Calculated properties

PBEsol predicts that Ag2In2GaSn3 (C222) has a conventional cell volume of 359.9 Å³ and a number of atoms in the cell of 16.